Calculated properties

Ti4InC2Se [P-6m2] by r2SCAN (remark: metallic, and in good metals electrons carry most of the heat) → κel at 300 K from the Wiedemann–Franz relation 42 W/mK, Pugh's ductility index (B/G) 1.31, longitudinal wave speed cL 7.11 km s⁻¹, transverse sound velocity 4.37 km s⁻¹, mean sound speed 4.83 km s⁻¹, TD 593 K, κL,min 1.5 W/mK
Cu4Zn2Sn2Se7S [P1] by PBEsol → polycrystalline shear wave velocity 2.135 km s⁻¹, Debye temperature from elastic constants 253.5 K
intermetallic Ti2V2Ru [I4/mmm] by r2SCAN → V NQCC (absolute value) 2.38 MHz, max. NQR freq. (V) 0.491 MHz, Vzz(Ru) -2.98 ×10²¹ V/m², asymmetry parameter of the electric field gradient at Ru 0.38, Ru NQCC (absolute value) 33.1 MHz, max. NQR freq. (Ru) 9.67 MHz
Zn3S2Te [P3m1] by PET-OMat-S+D3(BJ) (machine-learned potential) → enthalpy of formation -0.64 eV per atom
barium strontium zinc germanide BaSrZn2Ge2 [P-3m1] by MACE-MPA-0 (machine-learned potential) → elastic tensor component C44 25.35 GPa, Poisson's ratio νH in the Hill approximation 0.258, aggregate compressional wave velocity VP 3.892 km s⁻¹, polycrystalline shear wave velocity 2.223 km s⁻¹, Debye temperature from elastic constants 245.7 K
BaCaSi [P4/nmm] by r2SCAN with spin–orbit coupling (remark: The undoped crystal's own electrons and holes change the coefficient by 10 μV/K or more up to 10¹⁸ per cm³ at 300 K, up to 10²⁰ at 600 K and up to 10²⁰ at 900 K, and the second set's often at heavier doping and lower temperature too. Those values, of which some even have their sign reversed, hang on the gap, and on giving electrons and holes the same relaxation time. r2SCAN usually makes a gap too narrow. HSE06 gives these bands a gap of 0.44 eV) → intrinsic electron or hole concentration at 300 K 2.1e+17 cm^-3, intrinsic electron or hole concentration at 600 K 5.2e+18 cm^-3, intrinsic electron or hole concentration at 900 K 2.3e+19 cm^-3
BaGeF6 [R-3m] by r2SCAN shifted to the HSE06 gap → refractive index at 589 nm (E ⊥ c) 1.49, index of refraction along c at a wavelength of 589 nm 1.50
Ca4O(PO4)2 [P21], (100) surface, ending in Ca over CaO, 2 O and O, from the bulk band edges by HSE06 → surface EA -0.40 eV
CdCN2 [R-3m], -2.4% biaxial strain in the (0001) plane, other dimensions held by vdW-DF-cx → ΔE vs. the undeformed cell 8.960 meV per atom, ⟨σ∥⟩ (tension positive) -4.767 GPa
Y6InGe2Se3 [C2/m] by r2SCAN+rVV10 → DOS(EF) 0.34 per eV per atom
TiNbAl [P63/mmc] by PBEsol → enthalpy of formation -0.34 eV per atom
intermetallic VFe5Al4 [P4/mmm] by r2SCAN → DOS(EF) 0.30 per eV per atom
intermetallic Y4Ni2InSn4 [C2/m] by r2SCAN → Vzz(Ni) -1.76 ×10²¹ V/m², asymmetry parameter of the electric field gradient at Ni 0.50, Ni NQCC (absolute value) 6.88 MHz, max. NQR freq. (Ni) 3.58 MHz, Vzz(In) -8.35 ×10²¹ V/m², asymmetry parameter of the electric field gradient at In 0.35
BeGeP2 [I-42d], holes by HSE06 with spin–orbit coupling → peak relaxation-time-normalized power factor at 300 K 14 ×10¹⁰ W/(m K² s), peak relaxation-time-normalized power factor at 600 K 42 ×10¹⁰ W/(m K² s), peak relaxation-time-normalized power factor at 900 K 74 ×10¹⁰ W/(m K² s)
C12H13CsO9 [P-1] by r2SCAN+rVV10 → Vzz(Cs) -8.55 ×10²¹ V/m², asymmetry parameter of the electric field gradient at Cs 0.99, Cs NQCC (absolute value) 0.709 MHz, max. NQR freq. (Cs) 0.136 MHz
AlS [C2/m] by r2SCAN+rVV10 → mdh* 1.5 m0, Nv at 300 K 4.6e+19 cm^-3, VB1–VB2 splitting 1.50 eV